Compound; Symmetry; Case; Method; Remark; Result
HfTiAgAu; P4mm; -; r²SCAN; -; "Ti–Ag nearest-neighbor distance 2.79 Å; Hf–Au nearest-neighbor distance 2.84 Å"
NiAg2F4; Pbam; -; r2SCAN+U; -; "Ag RMS displacement per axis at 0 K 0.047 Å; Ni RMS displacement per axis at 0 K 0.042 Å; F RMS displacement per axis at 0 K 0.065 Å"
Sn6YSr3; R-3c; -; r²SCAN; -; "N_4d(EF) of Sr in states/(eV·Sr atom) 0.35; N_4d(EF) of Y in states/(eV·Y atom) 0.78; N_5s(EF) of Sn in states/(eV·Sn atom) 0.019; N_5p(EF) of Sn in states/(eV·Sn atom) 0.51"
orthorhombic Sb2Se3; Pnma; interstitial Sb, in the growth that favours it most; r2SCAN+rVV10 with HSE06 band edges; "further charges may be stable; The perfect crystal gains by a distortion that a defect or a carrier set off in another calculation, so it is probably unstable at 0 K, and these numbers are for the undistorted form"; "ΔEf(q = +3) with the Fermi energy at the VBM 0.68 eV; ΔEf(q = +2) with the Fermi energy at the VBM 0.79 eV; ΔEf(q = +1) with the Fermi energy at the VBM 0.76 eV; ΔEf(q = 0) with the Fermi energy at the VBM 1.51 eV; ΔEf(q = -1) with the Fermi energy at the VBM 2.49 eV"
sodium on a Ga2AsP (110) substrate; -; -; r²SCAN; -; specific interface energy γi -0.458 J m⁻²
AlAg2SrSi; Imm2; -; r²SCAN; -; "N_4d(EF) of Sr in states/(eV·Sr atom) 0.55; N_4d(EF) of Ag in states/(eV·Ag atom) 0.047; N_3p(EF) of Al in states/(eV·Al atom) 0.33; N_3p(EF) of Si in states/(eV·Si atom) 0.38"
Na2ZrSn2O7; P-1; -; r2SCAN+rVV10; -; bulk modulus B 73 GPa
SnGa2Fe5; I4/mmm; -; r²SCAN; -; net magnetic moment μ 1.45 μB per atom